Computed values

amorphous Ge8Te60S32 | r²SCAN+rVV10 (remark: a learned potential made the glass; this method failed its lab check; its conductivities tend to be low) | thermal conductivity at 100 K from Allen-Feldman theory: 0.128 W/mK | thermal conductivity at 150 K from Allen-Feldman theory: 0.133 W/mK | thermal conductivity at 200 K from Allen-Feldman theory: 0.135 W/mK | thermal conductivity at 250 K from Allen-Feldman theory: 0.137 W/mK | thermal conductivity at 400 K from Allen-Feldman theory: 0.138 W/mK | thermal conductivity at 500 K from Allen-Feldman theory: 0.138 W/mK
melt-quenched amorphous 64.8HfO2-13.6Al2O3-21.6MgO (mol%) | r²SCAN+rVV10 (remark: a learned potential made the glass; this method failed its lab check; its conductivities tend to be low) | thermal conductivity at 100 K from Allen-Feldman theory: 0.380 W/mK | thermal conductivity at 150 K from Allen-Feldman theory: 0.552 W/mK | thermal conductivity at 200 K from Allen-Feldman theory: 0.687 W/mK | thermal conductivity at 250 K from Allen-Feldman theory: 0.788 W/mK | thermal conductivity at 400 K from Allen-Feldman theory: 0.954 W/mK | thermal conductivity at 500 K from Allen-Feldman theory: 1.01 W/mK
melt-quenched amorphous 64.9TiO2-27ZrO2-8.1Al2O3 (mol%) | r²SCAN+rVV10 (remark: a learned potential made the glass; this method failed its lab check; its conductivities tend to be low) | thermal conductivity at 600 K from Allen-Feldman theory: 1.39 W/mK
amorphous Ba37Zr32La31 oxide | r²SCAN+rVV10 (remark: a learned potential made the glass; this method failed its lab check; its conductivities tend to be low) | thermal conductivity at 600 K from Allen-Feldman theory: 0.688 W/mK
amorphous B37H32C31 at 2.208 g/cm³ | r²SCAN+rVV10 (remark: a learned potential made the glass; the glass is under strong stress; this method failed its lab check; its conductivities tend to be low) | thermal conductivity at 100 K from Allen-Feldman theory: 0.420 W/mK | thermal conductivity at 150 K from Allen-Feldman theory: 0.721 W/mK | thermal conductivity at 200 K from Allen-Feldman theory: 0.985 W/mK | thermal conductivity at 250 K from Allen-Feldman theory: 1.20 W/mK | thermal conductivity at 400 K from Allen-Feldman theory: 1.64 W/mK | thermal conductivity at 500 K from Allen-Feldman theory: 1.80 W/mK
melt-quenched amorphous Ge25Sb9Se61Te5 | r²SCAN+rVV10 (remark: a learned potential made the glass; this method failed its lab check; its conductivities tend to be low) | thermal conductivity at 100 K from Allen-Feldman theory: 0.129 W/mK | thermal conductivity at 150 K from Allen-Feldman theory: 0.137 W/mK | thermal conductivity at 200 K from Allen-Feldman theory: 0.141 W/mK | thermal conductivity at 250 K from Allen-Feldman theory: 0.143 W/mK | thermal conductivity at 400 K from Allen-Feldman theory: 0.145 W/mK | thermal conductivity at 500 K from Allen-Feldman theory: 0.146 W/mK
melt-quenched amorphous In14Ga8Te73Se5 | r²SCAN+rVV10 (remark: a learned potential made the glass; this method failed its lab check; its conductivities tend to be low) | thermal conductivity at 100 K from Allen-Feldman theory: 0.129 W/mK | thermal conductivity at 150 K from Allen-Feldman theory: 0.133 W/mK | thermal conductivity at 200 K from Allen-Feldman theory: 0.135 W/mK | thermal conductivity at 250 K from Allen-Feldman theory: 0.136 W/mK | thermal conductivity at 400 K from Allen-Feldman theory: 0.137 W/mK | thermal conductivity at 500 K from Allen-Feldman theory: 0.137 W/mK
melt-quenched amorphous 55.1Al2O3-31.8Sc2O3-13.1HfO2 (mol%) | r²SCAN+rVV10 (remark: a learned potential made the glass; this method failed its lab check; its conductivities tend to be low) | thermal conductivity at 100 K from Allen-Feldman theory: 0.507 W/mK | thermal conductivity at 150 K from Allen-Feldman theory: 0.789 W/mK | thermal conductivity at 200 K from Allen-Feldman theory: 1.00 W/mK | thermal conductivity at 250 K from Allen-Feldman theory: 1.16 W/mK | thermal conductivity at 400 K from Allen-Feldman theory: 1.41 W/mK | thermal conductivity at 500 K from Allen-Feldman theory: 1.49 W/mK
melt-quenched amorphous Si30N39H31 (mass density 2.412 g cm⁻³) | r²SCAN+rVV10 (remark: a learned potential made the glass; this method failed its lab check; its conductivities tend to be low) | thermal conductivity at 100 K from Allen-Feldman theory: 0.374 W/mK | thermal conductivity at 150 K from Allen-Feldman theory: 0.570 W/mK | thermal conductivity at 200 K from Allen-Feldman theory: 0.718 W/mK | thermal conductivity at 250 K from Allen-Feldman theory: 0.831 W/mK | thermal conductivity at 400 K from Allen-Feldman theory: 1.04 W/mK | thermal conductivity at 500 K from Allen-Feldman theory: 1.11 W/mK
melt-quenched amorphous Si20C80 (mass density 2.629 g cm⁻³) | r²SCAN+rVV10 (remark: a learned potential made the glass; this method failed its lab check; its conductivities tend to be low) | thermal conductivity at 100 K from Allen-Feldman theory: 0.438 W/mK | thermal conductivity at 150 K from Allen-Feldman theory: 0.738 W/mK | thermal conductivity at 200 K from Allen-Feldman theory: 0.986 W/mK | thermal conductivity at 250 K from Allen-Feldman theory: 1.18 W/mK | thermal conductivity at 400 K from Allen-Feldman theory: 1.53 W/mK | thermal conductivity at 500 K from Allen-Feldman theory: 1.66 W/mK
melt-quenched amorphous 43.1ZnO-31.8SnO2-22.6ZrO2-2.6In2O3 (mol%) | r²SCAN+rVV10 (remark: a learned potential made the glass; this method failed its lab check; its conductivities tend to be low) | thermal conductivity at 600 K from Allen-Feldman theory: 0.997 W/mK
melt-quenched amorphous Ge44As21Se35 | r²SCAN+rVV10 (remark: a learned potential made the glass; this method failed its lab check; its conductivities tend to be low) | thermal conductivity at 600 K from Allen-Feldman theory: 0.214 W/mK
melt-quenched amorphous 53.8La2O3-46.2HfO2 (mol%) | r²SCAN+rVV10 (remark: a learned potential made the glass; this method failed its lab check; its conductivities tend to be low) | thermal conductivity at 600 K from Allen-Feldman theory: 0.835 W/mK
melt-quenched amorphous 56.2In2O3-43.8ZnO (mol%) | r²SCAN+rVV10 (remark: a learned potential made the glass; this method failed its lab check; its conductivities tend to be low) | thermal conductivity at 100 K from Allen-Feldman theory: 0.464 W/mK | thermal conductivity at 150 K from Allen-Feldman theory: 0.601 W/mK | thermal conductivity at 200 K from Allen-Feldman theory: 0.695 W/mK | thermal conductivity at 250 K from Allen-Feldman theory: 0.758 W/mK | thermal conductivity at 400 K from Allen-Feldman theory: 0.851 W/mK | thermal conductivity at 500 K from Allen-Feldman theory: 0.878 W/mK
melt-quenched amorphous Ge35Sb21S31Te13 | r²SCAN+rVV10 (remark: a learned potential made the glass; this method failed its lab check; its conductivities tend to be low) | thermal conductivity at 600 K from Allen-Feldman theory: 0.180 W/mK
amorphous Zn55In16Sn15Si14 oxide | r²SCAN+rVV10 (remark: a learned potential made the glass; this method failed its lab check; its conductivities tend to be low) | thermal conductivity at 100 K from Allen-Feldman theory: 0.420 W/mK | thermal conductivity at 150 K from Allen-Feldman theory: 0.541 W/mK | thermal conductivity at 200 K from Allen-Feldman theory: 0.621 W/mK | thermal conductivity at 250 K from Allen-Feldman theory: 0.676 W/mK | thermal conductivity at 400 K from Allen-Feldman theory: 0.759 W/mK | thermal conductivity at 500 K from Allen-Feldman theory: 0.784 W/mK
melt-quenched amorphous 59.5ZnO-32.4SnO2-8.1Ga2O3 (mol%) | r²SCAN+rVV10 (remark: a learned potential made the glass; this method failed its lab check; its conductivities tend to be low) | thermal conductivity at 600 K from Allen-Feldman theory: 0.888 W/mK
amorphous As36Se64 | r²SCAN+rVV10 (remark: a learned potential made the glass; this method failed its lab check; its conductivities tend to be low) | thermal conductivity at 600 K from Allen-Feldman theory: 0.152 W/mK
melt-quenched amorphous 54SiO2-24.1Al2O3-21.9La2O3 (mol%) | r²SCAN+rVV10 (remark: a learned potential made the glass; this method failed its lab check; its conductivities tend to be low) | thermal conductivity at 600 K from Allen-Feldman theory: 0.851 W/mK
melt-quenched amorphous 81.7SnO2-11.2In2O3-7.1Ga2O3 (mol%) | r²SCAN+rVV10 (remark: a learned potential made the glass; this method failed its lab check; its conductivities tend to be low) | thermal conductivity at 600 K from Allen-Feldman theory: 0.922 W/mK
amorphous Si62N38 at 2.305 g/cm³ | r²SCAN+rVV10 (remark: a learned potential made the glass; this method failed its lab check; its conductivities tend to be low) | thermal conductivity at 600 K from Allen-Feldman theory: 0.941 W/mK
melt-quenched amorphous 59.4SiO2-14.3Al2O3-26.3ZrO2 (mol%) | r²SCAN+rVV10 (remark: a learned potential made the glass; this method failed its lab check; its conductivities tend to be low) | thermal conductivity at 600 K from Allen-Feldman theory: 0.999 W/mK
melt-quenched amorphous 90.7HfO2-9.3Al2O3 (mol%) | r²SCAN+rVV10 (remark: a learned potential made the glass; this method failed its lab check; its conductivities tend to be low) | thermal conductivity at 600 K from Allen-Feldman theory: 1.04 W/mK
melt-quenched amorphous Ge21P9Se70 | r²SCAN+rVV10 (remark: a learned potential made the glass; this method failed its lab check; its conductivities tend to be low) | thermal conductivity at 600 K from Allen-Feldman theory: 0.143 W/mK